DFT results

[r2SCAN] Sn3PtS7Te (space group R3m): conventional cell volume (hexagonal axes, Z = 3) = 879.5 Å³, volume per atom = 24.43 Å³
[r2SCAN0+SOC] CdPb3SSeTe2 (space group Cm): unit cell volume (Z = 2) = 507.1 Å³, volume per atom = 31.70 Å³